First-principles data

r2SCAN run on Cu4Ge4Tm3 (Immm) finished: unit cell volume (Z = 2) = 371.4 Å³
HSE06+D3 run on C12H10I2CdN2O4 (P-1) finished: unit cell volume (31 atoms) = 400.8 Å³
HSE06 run on CaIn2Zn3 (P4/mmm) finished: conventional cell volume (Z = 1) = 133.3 Å³, volume per atom = 22.21 Å³
r²SCAN+D3(BJ) run on C11H17NO3 (P1) finished: volume of the conventional unit cell (Z = 1) = 268.2 Å³, volume per atom = 8.382 Å³
r2SCAN run on Ga4IrPdY2 (Amm2) finished: unit-cell volume (Z = 2) = 291.8 Å³, volume per atom = 18.24 Å³
PBEsol run on AlCoLuNiZr (Pmm2) finished: volume of the unit cell (Z = 2) = 162.8 Å³
r2SCAN run on O6Sn2W (P4_2/mnm) finished: cell volume V (Z = 2) = 219.2 Å³
r2SCAN run on H6IrKSn (R3m) finished: cell volume (hexagonal axes, 27 atoms) = 363.4 Å³, volume per atom = 13.46 Å³
r2SCAN run on C5Ge7 (R3) finished: cell volume (hexagonal axes, Z = 3) = 493.3 Å³, volume per atom = 13.70 Å³
HSE06 run on AlMg2NaS4 (I-42m) finished: conventional cell volume = 364.1 Å³, number of atoms in the cell = 16
PET-OMat-S (machine-learned potential) run on Hf3CoGe2 (Pnma) finished: volume of the unit cell (24 atoms) = 429.7 Å³
r2SCAN run on PbRh2Th2 (Immm) finished: unit-cell volume = 231.1 Å³, number of formula units Z = 2, volume per atom = 23.11 Å³
PBEsol run on Au4Lu (I4/mmm) finished: volume of the unit cell = 192.9 Å³, number of atoms in the cell = 10, volume per atom = 19.29 Å³
PBEsol run on Pt3ISn2N (R3m) finished: unit cell volume (hexagonal axes) = 431.2 Å³, number of atoms in the cell = 21
r²SCAN+rVV10 run on RuSn2Tm2 (C2/m) finished: unit cell volume = 459.4 Å³, number of formula units Z = 4, volume per atom = 22.97 Å³
r²SCAN+rVV10 run on Bi4O5S (Pca2_1) finished: unit-cell volume (80 atoms) = 1374 Å³, volume per atom = 17.18 Å³
AM05 run on Ga4Ge2SSe (I-4) finished: unit-cell volume = 366.2 Å³, number of atoms in the cell = 16, volume per atom = 22.89 Å³
r2SCAN run on Dy3Co2Si3 (Cmcm) finished: unit cell volume = 579.2 Å³, number of atoms in the cell = 32
r²SCAN+SOC run on beta-brass (ZnCu) (Pm-3m) finished: conventional cell volume = 24.85 Å³, number of atoms in the cell = 2, volume per atom = 12.43 Å³
SCAN+rVV10 run on CHfN2Ti6Zr2 (Cm) finished: unit cell volume = 362.8 Å³, number of formula units Z = 2, volume per atom = 15.12 Å³
PBE+D3 run on GeIn2Na2S6 (Cc) finished: cell volume = 1089 Å³, number of formula units Z = 4, volume per atom = 24.74 Å³
r²SCAN+D3(BJ) run on NbSSeTaTe2 (P3m1) finished: cell volume V = 288.1 Å³, number of formula units Z = 2, volume per atom = 24.01 Å³
r2SCAN run on Cr (Im-3m) finished: volume of the unit cell = 25.98 Å³, number of atoms in the cell = 2
PBEsol run on BaPdHgIn (R3m) finished: cell volume V (hexagonal axes) = 334.0 Å³, number of formula units Z = 3